We ran r²SCAN on BaAl2SiSe6 (P1) and found that its unit cell volume (10 atoms) is 268.6 Å³. When LiBiO3 (R-3c) is calculated with LDA, the unit cell volume (hexagonal axes, Z = 6) is 360.5 Å³. We ran PET-OMat-S (machine-learned potential) on KAlF2Cl2 (#123) and found that its unit cell volume (Z = 1) is 113.3 Å³. We ran PET-OMAD-S (machine-learned potential) on Mg5Zr2Ta2 (#71) and found that its unit cell volume is 376.4 Å³ and its number of atoms in the cell is 18. When LaCuGeI (#166) is calculated with r2SCAN+D3(BJ), the unit cell volume (hexagonal axes) is 659.1 Å³ and the number of formula units Z is 6. When AlB5P6 (Amm2) is calculated with GFN1-xTB (tight binding), the unit cell volume (24 atoms) is 422.3 Å³. When Ca2LaY (#99) is calculated with GGA-PBEsol, the unit cell volume (Z = 1) is 145.3 Å³. We ran LDA on 9R Li (#166) and found that its unit cell volume (hexagonal axes, 9 atoms) is 169.2 Å³. We ran mBEEF on Sc4Sb2PS (#123) and found that its unit cell volume is 175.6 Å³ and its number of formula units Z is 1. We ran r2SCAN+rVV10 on Ir4Pt4Cu3Ni3 (#1) and found that its unit cell volume (14 atoms) is 184.1 Å³. We ran r²SCAN on Pd2AgAu8 (#12) and found that its unit cell volume (Z = 2) is 373.6 Å³. We ran PBEsol+D3 on Sb2Te5 (#12) and found that its unit cell volume is 448.1 Å³, its number of formula units Z is 2 and its volume per atom is 32.01 Å³. We ran GGA-PBEsol on NiPt (#166) and found that its unit cell volume (hexagonal axes) is 77.99 Å³ and its number of formula units Z is 3. We ran r²SCAN on CsKRe2O8 (#166) and found that its unit cell volume (hexagonal axes) is 694.1 Å³ and its number of formula units Z is 3. We ran r2SCANh on Na2Ra3HgAs2S2 (#164) and found that its unit cell volume is 336.1 Å³ and its number of atoms in the cell is 10. When Pt6CoNiSi8 (Cm) is calculated with GGA-PBE, the unit cell volume (32 atoms) is 469.0 Å³ and the volume per atom is 14.66 Å³. When Ba2LuPdO6 (Fm-3m) is calculated with GGA-PBEsol, the unit cell volume is 555.3 Å³ and the number of formula units Z is 4. When cubic CsPbCl3 (Pm-3m) is calculated with MACE-MPA-0 (machine-learned potential), the unit cell volume is 190.3 Å³ and the number of formula units Z is 1. When PdNi4 (#12) is calculated with r²SCAN, the unit cell volume (Z = 2) is 115.4 Å³ and the volume per atom is 11.54 Å³. When GaB2 (#191) is calculated with HSE, the unit cell volume (Z = 1) is 27.88 Å³. We ran rev-vdW-DF2 on HfS2Br2 (#12) and found that its unit cell volume (Z = 4) is 519.8 Å³ and its volume per atom is 25.99 Å³. We ran PET-OMAD-S (machine-learned potential) on IrPdGe2 (Pmc21) and found that its unit cell volume (Z = 2) is 124.8 Å³. We ran r²SCAN on ScZrMn4 (P-3m1) and found that its unit cell volume is 202.1 Å³, its number of formula units Z is 2 and its volume per atom is 16.84 Å³. When InBAsP (#31) is calculated with GGA-PBEsol, the unit cell volume (8 atoms) is 149.3 Å³.